Calculated properties

compound  space group  functional  result  experiment
Ag₂SrSiSeS₃  P1  r²SCAN  vibrational entropy (50 K) 55.2 J/(mol K); vibrational entropy (100 K) 126.4 J/(mol K); vibrational entropy (200 K) 228.8 J/(mol K); vibrational entropy (298 K) 298.4 J/(mol K); vibrational entropy (600 K) 430.4 J/(mol K); vibrational entropy (1000 K) 531.2 J/(mol K)  -
Ti4RhC2S  P-6m2  r²SCAN  energy above hull 84 meV/atom; cohesive energy 6.38 eV/atom; states at Fermi level 0.27 per eV per atom; unenhanced Sommerfeld coefficient 5.12 mJ/(mol K²); density 5.79 g/cm³  -
Ir₃CoLa₂Si₄  P4̄m2  r²SCAN  energy above hull 0.0 meV/atom; cohesive energy 6.27 eV/atom; states at Fermi level 0.37 per eV per atom; unenhanced Sommerfeld coefficient 8.6 mJ/(mol K²); density 9.79 g/cm³; formation energy with spin-orbit coupling -0.998 eV/atom  -
BaSe₃  P4̄2₁m  r2SCAN+rVV10  isochoric heat capacity (50 K) 49.2 J/(mol K); isochoric heat capacity (100 K) 77.6 J/(mol K); isochoric heat capacity (200 K) 92.8 J/(mol K); isochoric heat capacity (298 K) 96.4 J/(mol K); isochoric heat capacity (600 K) 98.8 J/(mol K); isochoric heat capacity (1000 K) 99.6 J/(mol K)  -
cubic antiperovskite Sr₃NSb  -  GGA-PBEsol  mean linear thermal expansion coefficient at 300 K 12.99 10⁻⁶/K; mean Grüneisen parameter at 300 K 1.364; heat capacity at constant pressure at 300 K 119.55 J/(mol K); entropy at 298.15 K 195.20 J/(mol K)  -
AlAu₆Ba  R3̄m  r²SCAN  energy above hull 51 meV/atom; cohesive energy 3.72 eV/atom; states at Fermi level 0.22 per eV per atom; unenhanced Sommerfeld coefficient 4.16 mJ/(mol K²); density 12.41 g/cm³; formation energy with spin-orbit coupling -0.441 eV/atom  -
AlAs  P4₂/mnm  GGA-PBEsol  lowest optical phonon at the zone centre (negative if imaginary) 27.03 cm⁻¹; mean linear thermal expansion coefficient at 300 K 3.035 10⁻⁶/K; mean Grüneisen parameter at 300 K 0.386; heat capacity at constant pressure at 300 K 44.36 J/(mol K); entropy at 298.15 K 56.88 J/(mol K)  AlAs (F-43m): Grüneisen parameter = 0.66 (high-temperature value, thermal expansion), heat capacity = 46.8 J/(mol K) (300 K, listed as cv); AlAs (cubic, F-43m): standard entropy = 60.2 J/(mol K) (298 K); AlAs (sphalerite, F-43m): linear thermal expansion coefficient = 5.2 10⁻⁶/K (300 to 1100 K, mean, from lattice parameter data)
Mn₃V₂Ti  P4/mmm  PBEsol+DMFT  electronic heat capacity coefficient γ 19.332 mJ/(mol K²)  -